Calculated properties

According to DFT (r2SCAN), Ge$_{11}$Si$_{5}$ in P3m1, #156 has a cell volume of 350.2 Å³ and a number of formula units Z of 1. At the vdW-DF3-opt2 level, KLiBeTe2 in P3m1 shows a cell volume of 132.3 Å³ and a number of atoms in the cell of 5. According to DFT (PBEsol), K2Ti2F4Br3Cl in I4mm has a cell volume (Z = 2) of 527.2 Å³ and a volume per atom of 21.97 Å³. According to r2SCAN+rVV10, KZnGaBr4 in P21/m has a cell volume of 425.5 Å³ and a number of atoms in the cell of 14. According to PET-MAD-S 1.6 (machine-learned potential), the W-Re compound W$_{2}$Re in Fmmm, #69 has a cell volume of 186.1 Å³ and a number of formula units Z of 4. According to DFT (PBEsol), Mo$_{2}$BGa in P6$_{3}$/mmc, #194 has a cell volume (Z = 2) of 106.5 Å³. According to DFT (r2SCAN), Fe$_{3}$Cr$_{12}$S$_{20}$ (iron chromium sulfide) in P-1, #2 has a cell volume of 592.5 Å³, a number of formula units Z of 1 and a volume per atom of 16.93 Å³. At the PET-OMat-S+D3(BJ) (machine-learned potential) level, CaH$_{2}$ (calcium hydride) in Fm-3m, #225 shows a cell volume of 153.7 Å³ and a number of atoms in the cell of 12. According to r2SCAN+U, Ti$_{3}$O$_{4}$F$_{4}$ in C222, #21 has a cell volume (22 atoms) of 270.6 Å³. At the DFT (r2SCAN) level, Sc$_{2}$CSb in R-3m, #166 shows a cell volume (hexagonal axes) of 216.8 Å³ and a number of atoms in the cell of 12. At the PET-OMAD-S (machine-learned potential) level, LaMg$_{4}$Ge$_{3}$ (lanthanum magnesium germanide) in P4/mmm, #123 shows a cell volume of 173.7 Å³ and a number of formula units Z of 1. According to DFT (PBEsol), SrCaMgPAs in Cmc2$_{1}$, #36 has a cell volume (20 atoms) of 506.3 Å³. At the PET-OMat-S (machine-learned potential) level, ScZrSnC (scandium zirconium tin carbide) in P6$_{3}$mc, #186 shows a cell volume of 145.5 Å³, a number of atoms in the cell of 8 and a volume per atom of 18.19 Å³. According to PET-OMat-S (machine-learned potential), the Fe-Pt-Ni compound Fe$_{2}$PtNi in Pmm2, #25 has a cell volume (4 atoms) of 50.83 Å³. At the PET-OMat-S (machine-learned potential) level, the Co-Ni-Ag compound CoNiAg$_{6}$ in Cmmm, #65 shows a cell volume of 259.2 Å³ and a number of formula units Z of 2. At the BEEF-vdW level, the Co-Al compound CoAl$_{2}$ in Fm-3m, #225 shows a cell volume (12 atoms) of 181.6 Å³.